First-principles data

1. CaAgScF6 (P42nm): r²SCAN mean Bader charge (Ag) 0.80 e, mean Bader charge (Ca) 1.70 e, mean Bader charge (Sc) 2.25 e, mean Bader charge (F) -0.79 e